hexagonal W₄Re₃CN₂ (P-6m2, No. 187) by r²SCAN → incompressibility 389 GPa
inverse Heusler Mn₂NiIn by r²SCAN → atomic volume 14.9 Å³ per atom
monoclinic InGaSn₃ (P2₁/m, No. 11) by r²SCAN → width of the energy range where the principal components of Re ε differ in sign 0.00 eV, mean ε2 over 800–2500 nm (interband only, no Drude term) 91
trigonal Ti₂As (P31m, No. 157), Mo incorporated on the Ti sublattice (11-fold site), substitution level 1/18 by HSE → density of states within about 0.4 eV of the Fermi energy 0.550 states/eV per atom
FeS2 (C2/m) by r²SCAN → energy separation between the two highest valence bands 0.32 eV
monoclinic Na₃Li₂AgCl₆ (C2/m, No. 12) by HSE → calculated lowest direct bandgap 5.09 eV, calculated band gap including spin-orbit coupling 4.94 eV
Mg14ZnFeO16 (P4/mmm) by r2SCAN+U → principal component of the electric field gradient at the zinc site -0.38 ×10²¹ V/m², asymmetry parameter η of the Zn EFG tensor 0.00, Zn NQCC (absolute value) 1.12 MHz, position of the highest-frequency peak in the zinc NQR spectrum 0.335 MHz, principal component of the electric field gradient at the iron site 18.9 ×10²¹ V/m², asymmetry parameter η of the Fe EFG tensor 0.00
monoclinic Cs₂RuI₂F₄ (C2/m, No. 12) by r2SCAN+rVV10 → VB effective density of states at 300 K 4.9e+19 cm⁻³, energy offset ΔE to the next same-spin valence band 0.91 eV, energy distance to the opposite-spin VBM 0.45 eV
tetragonal Ag₂HgSnS₄ (I-42m, No. 121), [001] axis strained uniaxially by +1% by r²SCAN (remark: without LO-TO splitting) → highest Γ-point phonon frequency 335 cm-1
triclinic C₆H₁₀N₈O₅ (P-1, No. 2) by r2SCAN+rVV10 → energy above the convex hull 115 meV/atom, cohesive energy of the solid 4.70 eV/atom, theoretical density 1.84 g/cc
tetragonal CaFeCoB₂ (I-4m2, No. 119) by r²SCAN → stiffness coefficient c11 273 GPa, stiffness coefficient c12 56.4 GPa, stiffness coefficient c13 40.9 GPa, stiffness coefficient c33 149 GPa, stiffness coefficient c44 42.8 GPa, stiffness coefficient c66 92.1 GPa
orthorhombic Sr₃SiH₂ (Cmcm, No. 63) by r2SCAN+rVV10 → electron effective mass m* 0.28 m0